MACE-MPA-0 (machine-learned potential) gives SnGe$_2$Te$_3$ [C2/m] a cell volume V of 692.1 Å³ and a number of atoms in the cell of 24. r2SCAN+rVV10 predicts that Sr$_3$LaY$_2$Te$_6$ [C2/m] has a cell volume V of 796.8 Å³, a number of formula units Z of 2 and a volume per atom of 33.20 Å³. DFT (r2SCAN) gives gamma-molybdenum monocarbide a cell volume V (Z = 1) of 20.68 Å³. PET-OMat-S (machine-learned potential) gives Au$_4$CuIn$_5$ [P3m1] a cell volume V of 236.2 Å³, a number of formula units Z of 1 and a volume per atom of 23.62 Å³. B3LYP predicts that YIn(AsO$_4$)$_2$ [I$\bar{4}$m2] has a cell volume V (24 atoms) of 311.0 Å³ and a volume per atom of 12.96 Å³. DFT (r2SCAN) predicts that TaMoPt$_4$ [Pmmm] has a cell volume V of 92.96 Å³, a number of atoms in the cell of 6 and a volume per atom of 15.49 Å³. HSE06+D3 gives CdSiS3 [R-3] a cell volume V (hexagonal axes) of 558.6 Å³, a number of formula units Z of 6 and a volume per atom of 18.62 Å³. DFT-PBEsol gives TaNb$_3$As$_2$N$_2$ [Cm] a cell volume V (16 atoms) of 221.6 Å³ and a volume per atom of 13.85 Å³.